Computed values

r2SCAN run on Mg2Cd2STe3 [Pmm2] finished: volume of the unit cell = 252.4 Å³, number of formula units Z = 1
r2SCAN+rVV10 run on YBiHfO5 [P21/c] finished: unit cell volume (32 atoms) = 439.7 Å³, volume per atom = 13.74 Å³
r2SCAN run on YNi4B [P6/mmm] finished: volume of the conventional unit cell = 146.0 Å³, number of formula units Z = 2
r2SCAN+D4 run on NbO2I [Pnma] finished: conventional cell volume (Z = 4) = 313.1 Å³, volume per atom = 19.57 Å³
MACE-MPA-0 (machine-learned potential) run on beta-Y2Si2O7 [C2/m] finished: unit cell volume = 296.0 Å³, number of formula units Z = 2
WC run on SrLa4Mg [P4/mmm] finished: unit cell volume (6 atoms) = 212.9 Å³
LDA run on PbMgSSe [C2/m] finished: unit-cell volume (Z = 4) = 357.1 Å³
PBEsol run on Heusler TaCo2Ga finished: volume of the unit cell (Z = 4) = 203.2 Å³
HSE06 run on CsRb2ReO4 [I-4] finished: unit cell volume = 362.6 Å³, number of formula units Z = 2
r2SCAN run on FeTi2N3 [P21/m] finished: unit-cell volume = 113.9 Å³, number of atoms in the cell = 12
rMS-RPBEl run on LiLaPtSn [F-43m] finished: unit-cell volume = 330.8 Å³, number of formula units Z = 4
r2SCAN run on BaZrSi2O7 [C2] finished: conventional cell volume (Z = 2) = 296.8 Å³